Computed values

Q: What does SevenNet-l3i5 (machine-learned potential) give for Ba₂CP₂Sc₂ (I4/mmm, No. 139) (remark: doubtful: it relaxed to a cell whose proportions differ from the given one's by over 8%)?
A: The cell volume V is 374.1 Å³ and the number of formula units Z is 2.